Simulation summary

vdW-DF3-opt2 run on Ag₂BGaSe₂Te₂ (C2, no. 5) (remark: doubtful: it includes the strain energy of another functional's geometry) finished: ΔE_mix vs. I4̄ Ag₂GaBSe₄ and I4̄ Ag₂GaBTe₄ = 10.84 meV atom⁻¹